B1 strontium monoxide was studied in rigid-ion Morse (force field), where its volume of the conventional unit cell equals 136.2 Å³, its number of atoms in the cell equals 8 and its volume per atom equals 17.03 Å³.

Within PET-MAD-S 1.6+D3(BJ) (machine-learned potential), Ba₂O₆SnTi in #123 is found to have a cell volume (Z = 1) of 133.3 Å³.

La2ZnAs4 in P-4m2 was studied in r²SCAN, where its volume of the unit cell equals 167.4 Å³ and its number of atoms in the cell equals 7.

CoF₄Rb₂ in #139 was studied in r²SCAN, where its unit cell volume equals 232.4 Å³, its number of formula units Z equals 2 and its volume per atom equals 16.60 Å³.

Within PBEsol, N₂NbV in #44 is found to have a volume of the unit cell of 76.61 Å³ and a number of formula units Z of 2.

cubic rubidium tetrahydridoborate in #216 was studied in r2SCANh, where its volume of the unit cell (Z = 4) equals 333.1 Å³.

Within r²SCAN, CrTa₈ in #139 is found to have a cell volume V (18 atoms) of 312.2 Å³ and a volume per atom of 17.35 Å³.

O₇Sc₂Ti₂ in #227 was studied in HSE06, where its unit cell volume (88 atoms) equals 934.6 Å³ and its volume per atom equals 10.62 Å³.